[HSE] ZrCl4 (P2/c): calculated least direct gap = 4.81 eV, calculated band gap with spin-orbit coupling = 4.77 eV
[r²SCAN+rVV10] LaH2(110) (Fm-3m)/BaSrTi2O6(100) (I4mm) [perovskite (110)] stack (remark: this method failed a lab check: work of separation): work of separation = 2.13 J/m²